Computed values

Task: estimate the r²SCAN+U+rVV10 result for monoclinic CuO4S in P21/m.
Answer: ΔE_hull 107 meV per atom and calculated density 3.64 g/cm3
As measured, CuO4S (chalcocyanite, Pnma) has a density of 3.89 g/cm³ (calculated from the cell, X-ray cell).

Q: What does r²SCAN+rVV10 give for orthorhombic BiCa4SSb in Cmcm?
A: The ΔE_hull is 81 meV per atom, the crystal binding energy relative to isolated atoms is 3.91 eV atom⁻¹, the calculated density is 4.00 g/cm3 and the ΔEf with SOC is -1.430 eV atom⁻¹.

Task: estimate the r2SCAN result for gamma-Li3O4P.
Answer: ΔE_hull 0.0 meV per atom, crystal binding energy relative to isolated atoms 5.02 eV atom⁻¹ and calculated density 2.46 g/cm3
In experiments on it, the density is 2.45 g/cm³ (orthorhombic (S1_2)).

Task: estimate the r2SCAN result for orthorhombic CsCuPu2S4 in Cmcm.
Answer: ΔE_hull 0.0 meV per atom, crystal binding energy relative to isolated atoms 4.61 eV atom⁻¹, calculated density 6.62 g/cm3 and ΔEf with SOC -1.710 eV atom⁻¹

Q: What does r²SCAN+rVV10 give for tetragonal BaClLaO2 in P4mm?
A: The ΔE_hull is 81 meV per atom, the crystal binding energy relative to isolated atoms is 5.98 eV atom⁻¹ and the calculated density is 4.52 g/cm3.

Q: What does r²SCAN+rVV10 give for tetragonal AlGaHgSe4 in I-4?
A: The ΔE_hull is 1 meV per atom, the crystal binding energy relative to isolated atoms is 3.32 eV atom⁻¹, the calculated density is 5.71 g/cm3 and the ΔEf with SOC is -0.707 eV atom⁻¹.

Task: estimate the r2SCAN result for monoclinic AgCuS3Ti in P21/m.
Answer: ΔE_hull 40 meV per atom, crystal binding energy relative to isolated atoms 4.22 eV atom⁻¹ and calculated density 4.78 g/cm3

Task: estimate the r2SCAN result for ZnSbF5 in P21/c.
Answer: ΔE_hull 35 meV per atom, crystal binding energy relative to isolated atoms 3.69 eV atom⁻¹, calculated density 4.80 g/cm3 and ΔEf with SOC -2.485 eV atom⁻¹

Q: What does r²SCAN+rVV10 give for rhombohedral AgBi2Rb5 in R-3m?
A: The ΔE_hull is 0.0 meV per atom, the crystal binding energy relative to isolated atoms is 1.99 eV atom⁻¹, the calculated density is 4.68 g/cm3 and the ΔEf with SOC is -0.430 eV atom⁻¹.

Task: estimate the r²SCAN+rVV10 result for monoclinic C20H19Br in Pc.
Answer: ΔE_hull 152 meV per atom, crystal binding energy relative to isolated atoms 5.01 eV atom⁻¹ and calculated density 1.52 g/cm3

Q: What does r2SCAN give for rhombohedral F6Na2PuTl in R3?
A: The ΔE_hull is 77 meV per atom, the crystal binding energy relative to isolated atoms is 4.43 eV atom⁻¹, the calculated density is 6.12 g/cm3 and the ΔEf with SOC is -3.126 eV atom⁻¹.

Task: estimate the r²SCAN+U+rVV10 result for monoclinic Cl3CoCu in C2/m.
Answer: ΔE_hull 88 meV per atom and calculated density 3.35 g/cm3

Task: estimate the r²SCAN+rVV10 result for orthorhombic C6H4F2O in P212121.
Answer: ΔE_hull 311 meV per atom, crystal binding energy relative to isolated atoms 5.11 eV atom⁻¹ and calculated density 1.71 g/cm3

Q: What does r2SCAN give for tetragonal CdCu4S8Sn2Zn in P-42m?
A: The ΔE_hull is 10 meV per atom, the crystal binding energy relative to isolated atoms is 3.56 eV atom⁻¹, the calculated density is 4.69 g/cm3 and the ΔEf with SOC is -0.543 eV atom⁻¹.

Q: What does r²SCAN+rVV10 give for orthorhombic BiCsHgTe3 in Cmcm?
A: The ΔE_hull is 0.0 meV per atom, the crystal binding energy relative to isolated atoms is 2.51 eV atom⁻¹, the calculated density is 6.87 g/cm3 and the ΔEf with SOC is -0.544 eV atom⁻¹.

Q: What does r2SCAN give for Sr2CeNpN4 in P2/m?
A: The ΔE_hull is 0.0 meV per atom, the crystal binding energy relative to isolated atoms is 5.28 eV atom⁻¹, the calculated density is 7.45 g/cm3 and the ΔEf with SOC is -1.400 eV atom⁻¹.

Task: estimate the r2SCAN result for double perovskite InO6SbSr2.
Answer: ΔE_hull 0.0 meV per atom, crystal binding energy relative to isolated atoms 4.98 eV atom⁻¹, calculated density 6.30 g/cm3 and ΔEf with SOC -2.419 eV atom⁻¹
As measured, InO6SbSr2 (cubic, Fm-3m) has a density of 6.34 g/cm³.

Q: What does r²SCAN+rVV10 give for rhombohedral KPrSSe in R3m (remark: 4f levels left out)?
A: The ΔE_hull is 4 meV per atom and the calculated density is 4.11 g/cm3.

Q: What does r2SCAN give for Am2Sn2O7 in Fd-3m?
A: The ΔE_hull is 0.0 meV per atom, the crystal binding energy relative to isolated atoms is 5.40 eV atom⁻¹, the calculated density is 9.40 g/cm3 and the ΔEf with SOC is -2.598 eV atom⁻¹.

Q: What does r²SCAN+rVV10 give for LiTcO4·3H2O in P63mc?
A: The ΔE_hull is 0.0 meV per atom, the crystal binding energy relative to isolated atoms is 4.18 eV atom⁻¹ and the calculated density is 2.66 g/cm3.

Task: estimate the r²SCAN+U result for triclinic B2Mg3Mn3O10 in P1.
Answer: ΔE_hull 10 meV per atom and calculated density 3.97 g/cm3
In experiments on B2Mg3Mn3O10 (orthopinakiolite), the density is 4.03 g/cm³ (natural mineral).

Q: What does r2SCAN give for orthorhombic GeK4SiZn2 in Amm2?
A: The ΔE_hull is 0.0 meV per atom, the crystal binding energy relative to isolated atoms is 2.01 eV atom⁻¹ and the calculated density is 2.62 g/cm3.

Task: estimate the r2SCAN result for monoclinic Mo3O12Sm2 (remark: 4f levels left out).
Answer: ΔE_hull 0.0 meV per atom and calculated density 5.45 g/cm3
In experiments on Mo3O12Sm2 (phase not stated), the density is 5.36 g/cm³.

Q: What does r2SCAN give for cubic CrFeRuSi in F-43m?
A: The ΔE_hull is 99 meV per atom, the crystal binding energy relative to isolated atoms is 5.04 eV atom⁻¹ and the calculated density is 8.33 g/cm3.

Task: estimate the r²SCAN+rVV10 result for orthorhombic S2Tb2Te in Immm (remark: 4f levels left out).
Answer: ΔE_hull 27 meV per atom, calculated density 5.61 g/cm3 and ΔEf with SOC -2.154 eV atom⁻¹

Q: What does r²SCAN+rVV10 give for Ce2GeCl2 in P-3m1?
A: The ΔE_hull is 0.0 meV per atom, the crystal binding energy relative to isolated atoms is 4.97 eV atom⁻¹ and the calculated density is 4.90 g/cm3.

Q: What does r2SCAN give for orthorhombic Lu2O4Sr in Cmcm?
A: The ΔE_hull is 33 meV per atom, the crystal binding energy relative to isolated atoms is 6.72 eV atom⁻¹ and the calculated density is 8.45 g/cm3.

Q: What does r²SCAN+rVV10 give for monoclinic Cl2O2Pb2Sr in C2/m?
A: The ΔE_hull is 37 meV per atom, the crystal binding energy relative to isolated atoms is 4.30 eV atom⁻¹, the calculated density is 6.02 g/cm3 and the ΔEf with SOC is -1.879 eV atom⁻¹.

Task: estimate the r2SCAN result for tetragonal B2S2Se in I41md.
Answer: ΔE_hull 59 meV per atom, crystal binding energy relative to isolated atoms 4.51 eV atom⁻¹ and calculated density 3.44 g/cm3

Q: What does r²SCAN+rVV10 give for orthorhombic Po3ScU in Cmcm (remark: Two compounds that might be among its lowest competing phases, U11Po20 (structure by analogy, space group P4, with 31 atoms in its primitive cell) and U8ScPo17 (structure by analogy, space group C2/m, with 26 atoms in its primitive cell), went uncalculated, so the energy above the hull may be too low)?
A: The ΔE_hull is 0.0 meV per atom.

Q: What does r²SCAN+rVV10 give for Sr2PbSnSe4 in P2/m?
A: The ΔE_hull is 50 meV per atom, the crystal binding energy relative to isolated atoms is 4.09 eV atom⁻¹, the calculated density is 5.75 g/cm3 and the ΔEf with SOC is -1.399 eV atom⁻¹.

Q: What does r2SCAN give for double perovskite Ba2LiO6Re?
A: The ΔE_hull is 0.0 meV per atom, the crystal binding energy relative to isolated atoms is 5.62 eV atom⁻¹, the calculated density is 6.99 g/cm3 and the ΔEf with SOC is -2.585 eV atom⁻¹.